Computed values

| formula | symmetry | system | theory | work function Φ [eV] |
|---|---|---|---|---|
| tetragonal yttrium aluminum antimonide Y5Al2Sb (101) surface | I4/mcm | top layer Y, then Y and Al | r2SCAN | 2.89 |
| rhombohedral actinium nickel germanide AcNi2Ge (0001) surface | R-3m | non-spin-polarized | r2SCAN | 2.02 |